{"formula": "wurtzite zinc selenide", "case": "under uniaxial strain of -2.25% in the [1-100] direction, other dimensions fixed", "xc": "optB88-vdW", "directional harmonic mean hole mass ⟨1/mh*⟩⁻¹ [m_0]": 0.252, "strain energy [meV per atom]": 3.617, "σ_uniaxial (tensile > 0) [GPa]": -2.226, "lab value": "unstrained ZnSe (F-43m): hole mass = 0.6 m_e (density-of-states)"}
{"formula": "Ba₃RhC₃N₃", "sg": "No. 176", "case": "pressurized to 6 GPa", "xc": "GGA-PBEsol", "directional harmonic mean hole mass ⟨1/mh*⟩⁻¹ [m_0]": 1.021}
{"formula": "C₆H₂Cl₄", "sg": "No. 14", "xc": "DFT-LDA", "directional harmonic mean hole mass ⟨1/mh*⟩⁻¹ [m_0]": 2.528}
{"formula": "Sr₂BiSbO₆", "sg": "No. 148", "case": "pressurized to 12 GPa", "xc": "PBEsol+D3", "directional harmonic mean hole mass ⟨1/mh*⟩⁻¹ [m_0]": 1.193}
{"formula": "NaYSSe", "sg": "R3m", "xc": "GGA-PBEsol", "directional harmonic mean hole mass ⟨1/mh*⟩⁻¹ [m_0]": 0.498, "Hill-averaged shear modulus GH [GPa]": 28.96, "Young's modulus (Voigt–Reuss–Hill average) [GPa]": 71.50, "elastic stiffness coefficient c11 [GPa]": 100.8, "elastic stiffness coefficient c12 [GPa]": 26.70}
{"formula": "Sb₂BiPTe₂Se₄", "sg": "No. 8", "xc": "SCAN+rVV10", "remark": "doubtful", "directional harmonic mean hole mass ⟨1/mh*⟩⁻¹ [m_0]": 0.242}
{"formula": "As₂S₂Se", "sg": "No. 166", "xc": "mBJ", "directional harmonic mean hole mass ⟨1/mh*⟩⁻¹ [m_0]": 0.628}
{"formula": "C2H7N3O2", "sg": "P-1", "xc": "rVV10", "remark": "doubtful", "directional harmonic mean hole mass ⟨1/mh*⟩⁻¹ [m_0]": 3.914}
{"formula": "Al5BiAs2Se3", "sg": "Pmm2", "xc": "DFT-LDA", "directional harmonic mean hole mass ⟨1/mh*⟩⁻¹ [m_0]": 0.238, "ΔH_mix relative to Al₅As₃Se₃ (Pmm2) and Al₅Bi₃Se₃ (Pmm2) [meV per atom]": 15.24}
{"formula": "KBa₂BiO₅", "sg": "No. 71", "xc": "r²SCAN", "remark": "doubtful", "directional harmonic mean hole mass ⟨1/mh*⟩⁻¹ [m_0]": 1.856}
{"formula": "MgPb₄Se₄Te", "sg": "No. 107", "xc": "GGA-PBEsol", "directional harmonic mean hole mass ⟨1/mh*⟩⁻¹ [m_0]": 0.195}
{"formula": "Cs3RbCa4As2Sb2", "sg": "I4mm", "xc": "DFT-LDA", "directional harmonic mean hole mass ⟨1/mh*⟩⁻¹ [m_0]": 0.973, "ΔH_mix relative to Cs₂Ca₂AsSb (P4mm) and Rb₂Ca₂AsSb (P4mm) [meV per atom]": -0.371}
{"formula": "Na5F4Br", "sg": "I4/m", "xc": "r²SCAN", "remark": "doubtful", "directional harmonic mean hole mass ⟨1/mh*⟩⁻¹ [m_0]": 5.311}
{"formula": "Mg₃Al₂Se₆", "sg": "No. 146", "xc": "AK13", "directional harmonic mean hole mass ⟨1/mh*⟩⁻¹ [m_0]": 2.186}
{"formula": "KAsTe₂", "sg": "No. 160", "xc": "GGA-PBEsol", "directional harmonic mean hole mass ⟨1/mh*⟩⁻¹ [m_0]": 0.731, "Hill-averaged shear modulus GH [GPa]": 17.97, "Young's modulus (Voigt–Reuss–Hill average) [GPa]": 45.50, "elastic stiffness coefficient c11 [GPa]": 57.55, "elastic stiffness coefficient c12 [GPa]": 20.19}
{"formula": "Cs₂CaZn₂Se₃S", "sg": "No. 8", "xc": "r²SCAN+rVV10", "remark": "doubtful", "directional harmonic mean hole mass ⟨1/mh*⟩⁻¹ [m_0]": 0.710}